Calculated properties

ZrScY2Sb4 in P2/m by r²SCAN+rVV10 → mean atoms-in-molecules (AIM) charge on Y 1.69 e, mean atoms-in-molecules (AIM) charge on Sc 1.58 e, mean atoms-in-molecules (AIM) charge on Zr 1.58 e, mean atoms-in-molecules (AIM) charge on Sb -1.64 e
As2TeSe2 in C2/m by r²SCAN+rVV10 → mean atoms-in-molecules (AIM) charge on As 0.44 e, mean atoms-in-molecules (AIM) charge on Te -0.03 e, mean atoms-in-molecules (AIM) charge on Se -0.42 e
alpha-VNaO3 by r2SCAN → mean atoms-in-molecules (AIM) charge on Na 0.90 e, mean atoms-in-molecules (AIM) charge on V 2.26 e, mean atoms-in-molecules (AIM) charge on O -1.05 e
TlCe3 in Pm-3m by r2SCAN → mean atoms-in-molecules (AIM) charge on Ce 0.59 e, mean atoms-in-molecules (AIM) charge on Tl -1.76 e